Simulation summary

Ag2Zn(CO3)2 (R-3); r2SCAN meta-GGA; cell volume (hexagonal axes, 33 atoms) 365.6 Å³; volume per atom 11.08 Å³
ScGaN2 (P2/m); r2SCAN meta-GGA; cell volume 125.2 Å³; number of formula units Z 3
BaClBr (R3̄m); optB88-vdW; cell volume (hexagonal axes, Z = 6) 637.0 Å³
RbBeF₃ (P2₁2₁2₁); DFT (PBEsol); cell volume 327.9 Å³; number of atoms in the cell 20
SrMoO₃ (strontium molybdate(IV)) (Imma); r2SCAN meta-GGA; cell volume (Z = 4) 251.6 Å³
InAlN2 (Pmn21); r2SCAN meta-GGA; cell volume (8 atoms) 101.9 Å³
spinel mercury chromium sulfide; SCAN; cell volume 1083 Å³; number of atoms in the cell 56
VAu5 (P2/m); r2SCAN meta-GGA; cell volume 103.5 Å³; number of formula units Z 1; volume per atom 17.25 Å³
Mg8SeSTe6 (Pm); HSE06 hybrid DFT; cell volume 498.6 Å³; number of formula units Z 1
rock-salt gallium nitride (Fm3̄m); GFN1-xTB (tight binding); cell volume 88.36 Å³; number of formula units Z 4
CsMo₃Te₃ (P6₃/m); r2SCAN meta-GGA; cell volume (14 atoms) 426.4 Å³
Ta₂Be₃Ge (P6₃/mmc); r2SCAN meta-GGA; cell volume (Z = 2) 146.6 Å³
BaTiF₆ (barium hexafluorotitanate) (Cmme); r2SCAN+D3(BJ); cell volume (Z = 4) 437.9 Å³; volume per atom 13.68 Å³
PbCdSe2 (P4mm); rev-vdW-DF2; cell volume 111.0 Å³; number of formula units Z 1
MgZn₄STe₄ (I4̄); DFT (PBEsol); cell volume 536.7 Å³; number of atoms in the cell 20
CrMg₂AuN (P4/mmm); PET-OMat-S (machine-learned potential) (remark: not the ground state); cell volume 72.40 Å³; number of atoms in the cell 5